Calculated properties

At the r²SCAN, harmonic, at constant volume level, FeNiPt (Imm2) shows a harmonic vibrational heat capacity at 298 K calculated with r2SCAN of 70.5 J/(mol K). According to r²SCAN, AlGaSc (P6_3/mmc) has a ΔE_hull of 18 meV atom⁻¹, a cohesive energy per atom of 4.06 eV atom⁻¹, a DOS at E_F of 0.37 per eV per atom, an unrenormalised electronic heat capacity coefficient of 2.58 mJ/(mol K²) and a density of 4.44 g/cm^3. At the r²SCAN level, glassy Zr–N (63 at.% Zr and 37 at.% N) (remark: a learned potential made the glass; some cells are partly ordered) shows a phonon contribution to the entropy at 300 K of 2.95 k_B per atom and an energy of zero-point motion of 51.1 meV atom⁻¹. At the r²SCAN level, Ni3Sn with 3/6 of the Sn sublattice occupied by Sb shows a relative formation volume ΔV_f/V_elements of -18.0 %, an energy of formation ΔE_f of -0.125 eV/atom and an E_hull (compound itself excluded from the hull) of 0.021 eV/atom. According to r²SCAN, harmonic, at constant volume, HfTa3C4 (R-3m) has a harmonic vibrational heat capacity at 298 K calculated with r2SCAN of 148.0 J/(mol K). At the r²SCAN level, AlB3CaO7 (Cmme) shows a C_V,m at 50 K of 10 J/(mol K), a C_V,m at 100 K of 41 J/(mol K), a C_V,m at 200 K of 109 J/(mol K), a C_V,m at 298 K of 163 J/(mol K), a C_V,m at 600 K of 246 J/(mol K) and a C_V,m at 1000 K of 277 J/(mol K). At the r²SCAN+rVV10 level, C10H10MnN8O6 (P-1) shows a C_V,m at 50 K of 70 J/(mol K), a C_V,m at 100 K of 150 J/(mol K), a C_V,m at 200 K of 262 J/(mol K), a C_V,m at 298 K of 364 J/(mol K), a C_V,m at 600 K of 581 J/(mol K) and a C_V,m at 1000 K of 710 J/(mol K). At the PBEsol+DMFT level, CrMoNi12Pt2 (Cmmm) shows a Sommerfeld constant of 101.89 mJ/(mol K²). At the r²SCAN level, Ti8PtCu3 (P4/mmm) shows a ΔE_hull of 52 meV atom⁻¹, a cohesive energy per atom of 4.83 eV atom⁻¹, a DOS at E_F of 0.42 per eV per atom, an unrenormalised electronic heat capacity coefficient of 11.9 mJ/(mol K²), a density of 6.91 g/cm^3 and a formation energy with SOC of -0.259 eV atom⁻¹. At the r²SCAN level, CuIr5Ti6 (Immm) shows a ΔE_hull of 28 meV atom⁻¹, a cohesive energy per atom of 6.44 eV atom⁻¹, a DOS at E_F of 0.89 per eV per atom, an unrenormalised electronic heat capacity coefficient of 25.2 mJ/(mol K²), a density of 12.31 g/cm^3 and a formation energy with SOC of -0.802 eV atom⁻¹. At the r²SCAN level, CuPd4Sn (C2/m) shows a ΔE_hull of 53 meV atom⁻¹, a cohesive energy per atom of 4.25 eV atom⁻¹, a DOS at E_F of 0.38 per eV per atom, an unrenormalised electronic heat capacity coefficient of 5.46 mJ/(mol K²), a density of 11.09 g/cm^3 and a formation energy with SOC of -0.317 eV atom⁻¹. According to r²SCAN, PuMo2Si2C (P4/mmm) has a ΔE_hull of 0.0 meV atom⁻¹, a cohesive energy per atom of 5.70 eV atom⁻¹, a DOS at E_F of 0.33 per eV per atom, an unrenormalised electronic heat capacity coefficient of 4.62 mJ/(mol K²), a density of 8.93 g/cm^3 and a formation energy with SOC of -0.451 eV atom⁻¹. At the PBEsol+DMFT level, Ga2O6Ti7 (C2/m) shows a Sommerfeld constant of 22.68 mJ/(mol K²). According to r²SCAN, La6CoRh (R-3) has a ΔE_hull of 75 meV atom⁻¹, a cohesive energy per atom of 4.41 eV atom⁻¹, a DOS at E_F of 0.93 per eV per atom, an unrenormalised electronic heat capacity coefficient of 17.60 mJ/(mol K²) and a density of 6.09 g/cm^3. According to PBEsol+DMFT, T′-phase CuLa2O4 (-2.25% isotropic strain within the (100) plane) has a Sommerfeld constant of 2.702 mJ/(mol K²). According to r²SCAN, V6Si5 (Ibam) has a C_V,m at 50 K of 19 J/(mol K), a C_V,m at 100 K of 91 J/(mol K), a C_V,m at 200 K of 191 J/(mol K), a C_V,m at 298 K of 230 J/(mol K), a C_V,m at 600 K of 262 J/(mol K) and a C_V,m at 1000 K of 270 J/(mol K).